Crystal	Symmetry	Method	Result
ZrIr2Au	P4/mmm	vdW-DF-cx	volume of the conventional unit cell (4 atoms) 64.21 Å³; volume per atom 16.05 Å³
BiAlCl6	P-31c	r2SCAN+rVV10	unit cell volume (16 atoms) 424.5 Å³
WNiSi	Pnma	DFT (r2SCAN)	cell volume 150.4 Å³; number of atoms in the cell 12; volume per atom 12.53 Å³
rock-salt VN	Fm-3m	DFT (LDA)	cell volume V (8 atoms) 66.73 Å³; volume per atom 8.341 Å³
MgNi9Sb2	P4/mmm	DFT (r2SCAN)	cell volume 147.4 Å³; number of atoms in the cell 12
FeNiO2	C2/m	DFT (PBEsol)	conventional cell volume 72.60 Å³; number of atoms in the cell 8; volume per atom 9.075 Å³
DyFeSn2	Cmcm	DFT (PBE)	cell volume V 707.8 Å³; number of formula units Z 8
Y5Ru2Sb	I4/mcm	DFT (r2SCAN)	cell volume V (32 atoms) 805.1 Å³
(C4H6ON3)(HSO4)	Cc	r2SCAN+D4	conventional cell volume (80 atoms) 755.2 Å³
NaSrAlF6	P312	PET-MAD-S 1.6 (machine-learned potential)	unit-cell volume 125.7 Å³; number of atoms in the cell 9
C8H7NSe2	P2_1	HSE06+D3	conventional cell volume 448.3 Å³; number of atoms in the cell 36; volume per atom 12.45 Å³
La2Fe5Co9Zn3	R3m	DFT (r2SCAN)	volume of the conventional unit cell (hexagonal axes, 57 atoms) 799.1 Å³
CsLi2ErI6	R-3	r2SCAN+rVV10	volume of the conventional unit cell (hexagonal axes) 1305 Å³; number of formula units Z 3
CoAl3	P6_3/mmc	HSE12s	conventional cell volume 107.9 Å³; number of formula units Z 2
CuSiN2	P-6m2	optB86b-vdW	unit cell volume 43.34 Å³; number of atoms in the cell 4; volume per atom 10.83 Å³
rhombohedral AgSbTe2	-	DFT (r2SCAN)	unit cell volume (hexagonal axes) 340.4 Å³; number of atoms in the cell 12